{"compound": "ZnCdMgSe3(10-10) slab", "space_group": "P63mc, hexagonal", "system": "10.8 Å film", "method": "DFT-r2SCAN", "surface electron affinity χ [eV]": 3.9}
{"compound": "AlScCO(10-10) slab", "space_group": "P63mc, hexagonal", "system": "outermost layer half a layer of Al2O2, subsurface ScC, from the bulk band edges", "method": "DFT-r2SCAN", "surface electron affinity χ [eV]": 2.6}
{"compound": "ZnMg2LaP3(0001) slab", "space_group": "P63/mmc, hexagonal", "system": "outermost layer half a layer of ZnP, subsurface Mg, from the bulk band edges", "method": "DFT-r2SCAN", "surface electron affinity χ [eV]": 3.5}
{"compound": "Mg2SeI2", "space_group": "P-3m1, trigonal", "system": "two-dimensional (2D) nanosheet, 3 layers", "method": "SCAN+rVV10", "surface electron affinity χ [eV]": 3.4}
{"compound": "VCrCa2O7(20-1) slab", "space_group": "Cm, monoclinic", "system": "outermost layer O, subsurface 2 O, from the bulk band edges", "method": "r2SCAN+U", "surface electron affinity χ [eV]": 5.4}
{"compound": "Be4CdTe5(1110) slab", "space_group": "I-4m2, tetragonal", "system": "outermost layer Te, subsurface CdBe4Te3, from the bulk band edges", "method": "r2SCAN+rVV10", "surface electron affinity χ [eV]": 3.1}
{"compound": "AlN", "space_group": "Fm-3m", "system": "(110) surface, ending in half a plane of AlN over AlN, from the bulk band edges", "method": "DFT-HSE06", "surface electron affinity χ [eV]": -0.5, "experiment": "AlN (phase not stated): surface electron affinity = 1.9 eV (clean surface, approximate)"}
{"compound": "Ta3BiO9(10-2) slab", "space_group": "P21/m, monoclinic", "system": "outermost layer 2 O, subsurface 2 O and O, from the bulk band edges", "method": "DFT-HSE06", "surface electron affinity χ [eV]": 3.7}
{"compound": "Sb2O(SO4)2", "space_group": "P41212", "system": "(001) surface, ending in O over SbO, from the bulk band edges", "method": "DFT-r2SCAN", "surface electron affinity χ [eV]": 2.4}
{"compound": "Nb3TiO6(21-34) slab", "space_group": "R-3, rhombohedral", "system": "outermost layer TiO2 (out of Nb3TiO6), subsurface NbO2 (out of Nb3TiO6), TiNb2O4 (out of Nb3TiO6), Nb3O4 (out of Nb3TiO6) and Nb3TiO6, from the bulk band edges", "method": "r2SCAN+U", "surface electron affinity χ [eV]": 3.3}
{"compound": "zinc selenide (ZnSe)", "space_group": "Pmmn, orthorhombic", "system": "(010) surface plane, 12.3 Å film", "method": "DFT-PBEsol", "surface electron affinity χ [eV]": 3.9, "experiment": "ZnSe (F-43m): surface electron affinity = 4.06 eV"}
{"compound": "ordered CuIn0.5Ga0.5Te2(101) slab", "space_group": "I-4, tetragonal", "system": "outermost layer Cu, subsurface Te and Cu, from the bulk band edges", "method": "r2SCAN+rVV10", "surface electron affinity χ [eV]": 4.2}
{"compound": "CuNd3GeS7(11-20) slab", "space_group": "P63, hexagonal", "system": "outermost layer Nd, subsurface NdS, from the bulk band edges", "method": "DFT-r2SCAN", "remark": "4f levels left out", "surface electron affinity χ [eV]": 2.3}
{"compound": "CdZr4(PO4)6", "space_group": "R-3", "system": "(10-11) surface, ending in O over O, P, O, O and Zr, from the bulk band edges", "method": "DFT-HSE06", "surface electron affinity χ [eV]": 4.0}
{"compound": "MgCu2SiTe3S(001) slab", "space_group": "Cm, monoclinic", "system": "outermost layer half a layer of Cu, subsurface Te, from the bulk band edges", "method": "r2SCAN+rVV10", "surface electron affinity χ [eV]": 3.6}
{"compound": "TlF", "space_group": "Pbcm", "system": "(001) surface, ending in TlF over TlF, from the bulk band edges", "method": "r2SCAN+rVV10", "surface electron affinity χ [eV]": 2.9}